SbNbAs2F2 [P-6m2, hexagonal] / rev-vdW-DF2 / volume of the conventional unit cell (Z = 1) 109.4 Å³
Sc2Pb [I4/mmm, tetragonal] / r²SCAN / volume of the conventional unit cell (12 atoms) 296.2 Å³
TiRuPtCu [Pmmm, orthorhombic] / r²SCAN / volume of the conventional unit cell 55.12 Å³ / number of atoms in the cell 4
CsZnAsO4 [Pna21, orthorhombic] / r²SCAN+rVV10 / volume of the conventional unit cell (Z = 4) 497.0 Å³
MnFe4Co4Ni [P4mm, tetragonal] / GGA-PBEsol / volume of the conventional unit cell 105.5 Å³ / number of formula units Z 1
TaSiSe2 [P63/mmc, hexagonal] / r²SCAN / volume of the conventional unit cell (Z = 2) 170.6 Å³
CuPS [Imm2, orthorhombic] / HSEsol / volume of the conventional unit cell (12 atoms) 202.7 Å³
Sr7CaAl16Si16O64 [P-3, trigonal] / r²SCAN / volume of the conventional unit cell 1412 Å³ / number of formula units Z 1
MgPdSn [F-43m] / r²SCAN / volume of the conventional unit cell 250.1 Å³ / number of formula units Z 4
Cd2Sn2AsP2Sb [C2] / PET-OMat-S (machine-learned potential) / volume of the conventional unit cell 470.1 Å³ / number of atoms in the cell 16
Li2TaNbO6 [P4/m] / MS2 / volume of the conventional unit cell 112.8 Å³ / number of formula units Z 1
ZrPtS4 [P2/m, monoclinic] / PBE+D3(BJ) / volume of the conventional unit cell 118.1 Å³ / number of atoms in the cell 6 / volume per atom 19.68 Å³
Sb3AsS6 [Pmc21] / r²SCAN+rVV10 / volume of the conventional unit cell 480.2 Å³ / number of formula units Z 2
Ag [Fm-3m] / r²SCAN / volume of the conventional unit cell 69.14 Å³ / number of atoms in the cell 4 / volume per atom 17.28 Å³
Ru2WIn [Fm-3m, cubic] / r²SCAN / volume of the conventional unit cell 249.1 Å³ / number of atoms in the cell 16
Ga3Al2N5 [Imm2, orthorhombic] / PET-OMAD-S (machine-learned potential) / volume of the conventional unit cell 220.4 Å³ / number of formula units Z 2
Ni3In2Sn [Pmma, orthorhombic] / r²SCAN / volume of the conventional unit cell (12 atoms) 204.1 Å³
SnSi11 [C2, monoclinic] / r²SCAN / volume of the conventional unit cell 507.0 Å³ / number of formula units Z 2
GePb2SiC3Sn [P1] / r²SCAN / volume of the conventional unit cell (Z = 1) 144.8 Å³ / volume per atom 18.10 Å³
Nb5N4 [I4/m, tetragonal] / r²SCAN / volume of the conventional unit cell 208.8 Å³ / number of formula units Z 2 / volume per atom 11.60 Å³
Cs2AgInI6 double perovskite / r²SCAN / volume of the conventional unit cell (Z = 4) 1688 Å³
SnGeS4 [Cmmm] / MACE-MPA-0 (machine-learned potential) / volume of the conventional unit cell 266.7 Å³ / number of formula units Z 2
lead hafnate (PbHfO3) [C2/m, monoclinic] / GGA-PBEsol / volume of the conventional unit cell (Z = 4) 300.9 Å³
ZrVCu2Ge4 [P4mm] / r²SCAN / volume of the conventional unit cell (8 atoms) 121.7 Å³
NiGeSb [Pca21, orthorhombic] / r²SCAN / volume of the conventional unit cell 216.7 Å³ / number of atoms in the cell 12
Hg2AsCl [R3m, rhombohedral] / RPBE / volume of the conventional unit cell (hexagonal axes, 12 atoms) 417.3 Å³
VMoWNbO8 [Pmmm, orthorhombic] / r²SCAN (remark: doubtful) / volume of the conventional unit cell (12 atoms) 131.3 Å³ / volume per atom 10.94 Å³
MgHf3C2 [P63/mmc, hexagonal] / r²SCAN / volume of the conventional unit cell (12 atoms) 196.6 Å³
Li2AgF3 [P-3m1, trigonal] / HSE06 / volume of the conventional unit cell 61.06 Å³ / number of atoms in the cell 6
ZrAuCl6 [P-1, triclinic] / optB88-vdW / volume of the conventional unit cell 201.0 Å³ / number of atoms in the cell 8
CsAcSeTe [R3m, rhombohedral] / HSE06 / volume of the conventional unit cell (hexagonal axes) 509.6 Å³ / number of formula units Z 3
matlockite-type CaFBr / GGA-PBEsol / volume of the conventional unit cell (Z = 2) 118.8 Å³